Ti2AuZn in P4/mmm, No. 123 by r²SCAN → average QTAIM atomic volume of Ti 11.6 Å3, average QTAIM atomic volume of Au 24.8 Å3, average QTAIM atomic volume of Zn 16.5 Å3
glaserite-type K1.5Na0.5SeO4 by r²SCAN → average QTAIM atomic volume of K 19.2 Å3, average QTAIM atomic volume of Na 8.1 Å3, average QTAIM atomic volume of Se 8.1 Å3, average QTAIM atomic volume of O 17.4 Å3
TbCoGa in Pnma by r²SCAN → average QTAIM atomic volume of Tb 17.0 Å3, average QTAIM atomic volume of Co 17.8 Å3, average QTAIM atomic volume of Ga 18.3 Å3
ZnTa2O6 in P321, No. 150 by r²SCAN → average QTAIM atomic volume of Zn 8.4 Å3, average QTAIM atomic volume of Ta 9.1 Å3, average QTAIM atomic volume of O 12.2 Å3
Pd4Ag2Au5 in P-1, No. 2 by r²SCAN → average QTAIM atomic volume of Pd 15.6 Å3, average QTAIM atomic volume of Ag 15.1 Å3, average QTAIM atomic volume of Au 17.7 Å3
Pt3CuAu2 in P-3m1, No. 164 by r²SCAN → average QTAIM atomic volume of Pt 16.6 Å3, average QTAIM atomic volume of Cu 10.8 Å3, average QTAIM atomic volume of Au 16.0 Å3
K2TlPbCl6 in P21/c by r²SCAN+rVV10 → average QTAIM atomic volume of K 21.8 Å3, average QTAIM atomic volume of Tl 23.5 Å3, average QTAIM atomic volume of Pb 23.1 Å3, average QTAIM atomic volume of Cl 34.9 Å3
TlCu2OsCl8 in P-1 by r²SCAN+U+rVV10 → average QTAIM atomic volume of Tl 31.3 Å3, average QTAIM atomic volume of Cu 13.5 Å3, average QTAIM atomic volume of Os 13.5 Å3, average QTAIM atomic volume of Cl 27.0 Å3